First-principles data

Ag6NpCl12 (#148); r2SCAN+U; energy above the convex hull: 22 meV per atom; electronic DOS g(EF): 0.26 per eV per atom; γ_band: 11.8 mJ/(mol K²); volumetric mass density: 4.54 g/cm³; DOS(EF) (with SOC): 0.26 per eV per atom